First-principles data

compound & symmetry & theory & result \\
\hline
Mg2NiPd & Fm-3m & DFT-PBEsol & volume of the unit cell (Z = 4) 234.1 Å³ \\
TaWGe2Si2 & Cmmm & LAK & unit cell volume (12 atoms) 179.8 Å³; volume per atom 14.98 Å³ \\
Cd3S2Se & Imm2 & PET-MAD-S 1.6 (machine-learned potential) & cell volume (Z = 2) 317.4 Å³ \\
tetragonal Rh$_{8}$Ag & I4/mmm, #139 & optPBE-vdW & volume of the unit cell 267.9 Å³; number of atoms in the cell 18 \\
triclinic GaInSiGeO$_{7}$ & P1, #1 & DFT-r2SCAN & unit cell volume (Z = 1) 125.9 Å³; volume per atom 11.44 Å³ \\
TaNbPd4 & Pmmm & r2SCAN+SOC & unit cell volume 93.36 Å³; number of formula units Z 1 \\
tetragonal HfZr$_{4}$C$_{4}$N & I4/mmm, #139 & SevenNet-l3i5 (machine-learned potential) & unit cell volume (20 atoms) 257.9 Å³; volume per atom 12.89 Å³ \\
BiClF8 & P-1 & r2SCAN+rVV10 & unit cell volume 288.6 Å³; number of formula units Z 2 \\
delafossite copper indium oxide & R$\bar{3}$m, #166 & PET-OMAD-S (machine-learned potential) & unit cell volume (hexagonal axes, 12 atoms) 163.8 Å³; volume per atom 13.65 Å³ \\
monoclinic (H$_{3}$O)$_{2}$Ca(SO$_{4}$)$_{2}$ & C2, #5 & r2SCAN+rVV10 & unit cell volume (38 atoms) 435.1 Å³ \\
orthorhombic CeCrS$_{3}$ & Pnma, #62 & DFT-r2SCAN & unit cell volume (Z = 4) 389.0 Å³; volume per atom 19.45 Å³ \\
triclinic C$_{12}$H$_{10}$BiCl$_{3}$N$_{2}$ & P$\bar{1}$, #2 & r2SCAN+rVV10 & cell volume V 674.2 Å³; number of atoms in the cell 56; volume per atom 12.04 Å³ \\
hexagonal Mg$_{2}$EuCu$_{9}$ & P6$_{3}$/mmc, #194 & PBE+U & unit cell volume 366.5 Å³; number of formula units Z 2; volume per atom 15.27 Å³ \\
orthorhombic WNiIr & Imm2, #44 & DFT-r2SCAN & cell volume V 81.06 Å³; number of atoms in the cell 6 \\
In2AsN & P4/mmm & DFT-PBEsol & volume of the unit cell 71.90 Å³; number of atoms in the cell 4; volume per atom 17.98 Å³ \\
orthorhombic SnSi$_{3}$Ge$_{4}$ & Amm2, #38 & GFN1-xTB (tight binding) & unit cell volume 386.1 Å³; number of formula units Z 2; volume per atom 24.13 Å³ \\
rhombohedral Hf$_{2}$PdNiSi$_{2}$ & R3m, #160 & DFT-r2SCAN & volume of the conventional unit cell (hexagonal axes) 308.3 Å³; number of atoms in the cell 18 \\
triclinic MgAlGaS$_{2}$Se$_{2}$ & P1, #1 & DFT-PBEsol & unit cell volume (Z = 1) 163.3 Å³; volume per atom 23.33 Å³ \\
tetragonal V$_{3}$Pd$_{2}$ & I4/mmm, #139 & PET-OMat-S (machine-learned potential) & unit cell volume (Z = 2) 141.9 Å³ \\
face-centered cubic palladium & - & DFT-PBE & unit cell volume 61.28 Å³; number of atoms in the cell 4 \\
paraelectric antimony sulfoiodide & Pnma, #62 & BEEF-vdW & unit cell volume 415.9 Å³; number of formula units Z 4; volume per atom 34.66 Å³ \\
monoclinic VW$_{3}$C$_{2}$ & Pc, #7 & DFT-r2SCAN & conventional cell volume 144.5 Å³; number of formula units Z 2 \\
HfNb7N8 & Pmmm & vdW-DF-C09 & conventional cell volume 171.8 Å³; number of atoms in the cell 16 \\
monoclinic Al$_{6}$As$_{5}$Sb & Cm, #8 & WC & unit cell volume 579.4 Å³; number of atoms in the cell 24; volume per atom 24.14 Å³ \\
orthorhombic Al$_{2}$SSe$_{2}$ & Immm, #71 & WC & unit cell volume (Z = 2) 198.1 Å³; volume per atom 19.81 Å³ \\
orthorhombic PtSnSe & Pca2$_{1}$, #29 & PET-MAD-S 1.6 (machine-learned potential) & unit cell volume 252.9 Å³; number of atoms in the cell 12 \\
monoclinic InAlBSb$_{3}$ & Cm, #8 & DFT-PBEsol & volume of the unit cell (Z = 2) 318.3 Å³ \\
monoclinic Sr$_{2}$Sn$_{3}$O$_{8}$ & C2/m, #12 & DFT-r2SCAN & cell volume V 388.4 Å³; number of formula units Z 2 \\
tetragonal HgCdSe$_{2}$ & I$\bar{4}$2d, #122 & r2SCAN+rVV10 & unit-cell volume 459.0 Å³; number of formula units Z 4 \\
orthorhombic Tb$_{2}$Pt$_{7}$In$_{16}$ & Cmmm, #65 & DFT-r2SCAN & cell volume V 1087 Å³; number of formula units Z 2 \\
orthorhombic Ag$_{2}$Cd$_{4}$InGaSe$_{8}$ & Amm2, #38 & PET-OMat-S (machine-learned potential) & cell volume 916.1 Å³; number of formula units Z 2 \\
orthorhombic Er$_{6}$Cu$_{2}$Al & Immm, #71 & DFT-r2SCAN & unit-cell volume 885.6 Å³; number of atoms in the cell 36 \\